Formula  Symmetry  Method  Result
Sn7Si  P-43m, No. 215  PBE  unit cell volume (8 atoms) 273.3 Å³
wurtzite zinc oxide  P6_3mc, No. 186  PBE  volume of the unit cell (Z = 2) 49.31 Å³
BeZnS2  Pmc21  PBEsol+U  unit cell volume (Z = 2) 129.7 Å³
cesium titanium iodide double perovskite  -  PBEsol  volume of the unit cell (36 atoms) 1457 Å³; volume per atom 40.47 Å³
Ni2MgSn  Fm-3m  PBEsol  unit cell volume 225.9 Å³; number of formula units Z 4
KNbO3  P4mm  PBEsol  unit-cell volume (5 atoms) 64.00 Å³
Hg2Zn2S3Te  Cm, No. 8  vdW-DF-C09  unit cell volume 396.5 Å³; number of formula units Z 2
NbAu2Ag  P4/mmm, No. 123  WC  unit cell volume 68.67 Å³; number of atoms in the cell 4
V2IrC  R3m, No. 160  r2SCAN  conventional cell volume (hexagonal axes) 136.6 Å³; number of formula units Z 3
MnFe5Al6  Cmmm, No. 65  PBEsol  volume of the unit cell 280.5 Å³; number of formula units Z 2; volume per atom 11.69 Å³
Fe7InAl4  P-3m1, No. 164  PBEsol  unit cell volume (Z = 1) 150.0 Å³
LaIr2Al9  I4_1/amd, No. 141  r2SCAN  unit cell volume 799.7 Å³; number of atoms in the cell 48
Mg4SnGe3N8  P1, No. 1  PBEsol  cell volume V 196.6 Å³; number of formula units Z 1; volume per atom 12.29 Å³
Ca2Ag2Al3  C2/m  r2SCAN  cell volume 298.8 Å³; number of atoms in the cell 14
LaAuSn  P6_3mc, No. 186  r2SCAN  unit-cell volume 497.7 Å³; number of atoms in the cell 18
FePt3Au2  C2/m  EAM (force field)  conventional cell volume (Z = 2) 178.1 Å³; volume per atom 14.84 Å³
Rh3Tl4Pb2  I4/mcm  r2SCAN  volume of the unit cell (36 atoms) 782.3 Å³
U4Zr4P7  R3m, No. 160  r2SCAN  cell volume (hexagonal axes, 45 atoms) 961.7 Å³
PtPb2Bi2  P4bm, No. 100  r2SCAN+rVV10  volume of the unit cell (Z = 2) 274.7 Å³
α-uranium trioxide  P-3m1, No. 164  r2SCAN+rVV10  volume of the conventional unit cell 50.68 Å³; number of atoms in the cell 4
Mg3Ni2Ag  P4/mmm  r2SCAN  unit cell volume 91.20 Å³; number of formula units Z 1
rock-salt ScN  Fm-3m  PBE  unit cell volume 91.50 Å³; number of formula units Z 4
HfMnRhFe  P4/nmm, No. 129  SevenNet-l3i5 (machine-learned potential)  volume of the unit cell (Z = 2) 116.1 Å³
ScZrH3  R-3m, No. 166  r2SCAN  unit cell volume (hexagonal axes, 30 atoms) 318.9 Å³
AgCu2Ga  P4/mmm, No. 123  LDA  conventional cell volume (4 atoms) 52.51 Å³
Ba2Au  P-3m1, No. 164  PET-OMat-S (machine-learned potential)  volume of the unit cell (Z = 1) 159.9 Å³
rhombohedral germanium selenide  R3m, No. 160  rev-vdW-DF2  unit cell volume (hexagonal axes) 138.5 Å³; number of formula units Z 3; volume per atom 23.09 Å³
Cd4P2I3  Pbca, No. 61  vdW-DF2  cell volume 2369 Å³; number of atoms in the cell 72
Mg3Cd4HgSe8  Pm, No. 6  revPBE+D3  cell volume 436.9 Å³; number of formula units Z 1
ScAsSe2S  Pnma, No. 62  r2SCAN+rVV10  unit cell volume 482.2 Å³; number of atoms in the cell 20
Sr2GaSiN  P2_1/m, No. 11  PBEsol  unit cell volume (Z = 2) 225.0 Å³
AgPbRu2O7  Imma, No. 74  r2SCAN  unit cell volume (Z = 4) 528.9 Å³